## ScAl3N4 (Cm)
r2SCAN results
remark: signs depend on the cell's orientation
nonlinear optical coefficient d32: 7.82 pm/V
nonlinear optical coefficient d31: -3.72 pm/V
nonlinear optical coefficient d13: 3.04 pm/V
nonlinear optical coefficient d11: 1.70 pm/V
nonlinear optical coefficient d12: 1.00 pm/V
nonlinear optical coefficient d33: 0.15 pm/V

## RbZnBe3F9 (P-6c2, No. 188)
r2SCAN results
remark: signs depend on the cell's orientation
nonlinear optical coefficient d22: 0.07 pm/V

## Ba2MgAsP (Cmc21, No. 36)
r2SCAN results
remark: signs depend on the cell's orientation
nonlinear optical coefficient d33: 20.2 pm/V
nonlinear optical coefficient d31: -10.9 pm/V
nonlinear optical coefficient d32: -10.5 pm/V

## YAl2N3 (Cmc21)
r2SCAN results
remark: signs depend on the cell's orientation
nonlinear optical coefficient d33: -3.50 pm/V
nonlinear optical coefficient d31: 2.92 pm/V
nonlinear optical coefficient d32: 2.43 pm/V

## ordered In0.125Ga0.875N (Cm, No. 8)
r2SCAN results
remark: signs depend on the cell's orientation
nonlinear optical coefficient d11: 3.04 pm/V
nonlinear optical coefficient d13: -1.76 pm/V
nonlinear optical coefficient d12: -1.71 pm/V
nonlinear optical coefficient d32: -1.60 pm/V
nonlinear optical coefficient d33: 1.55 pm/V
nonlinear optical coefficient d31: -0.11 pm/V

## SnB5O7F3 (Cmc21)
r2SCAN results
remark: signs depend on the cell's orientation
nonlinear optical coefficient d31: -2.25 pm/V
nonlinear optical coefficient d33: 0.75 pm/V
nonlinear optical coefficient d32: 0.69 pm/V

## magnesium tantalate (P321, No. 150)
r2SCAN results
remark: signs depend on the cell's orientation
nonlinear optical coefficient d11: -0.41 pm/V

## Ta2W2O11 (C2, No. 5)
r2SCAN results
remark: signs depend on the cell's orientation
nonlinear optical coefficient d16: -5.47 pm/V
nonlinear optical coefficient d22: 2.78 pm/V
nonlinear optical coefficient d14: 1.01 pm/V
nonlinear optical coefficient d23: 0.53 pm/V